DFT results

Task: estimate the a hydrogen-like model (on r2SCAN+rVV10's band mass) result for substitutional Be on the As site in GeAs₂Se₄ (R-3m) (remark: a hydrogen-like estimate).
Answer: acceptor transition level relative to the valence band maximum 0.00 eV and ionization energy of the deepest defect level, measured from the nearer band edge 0.00 eV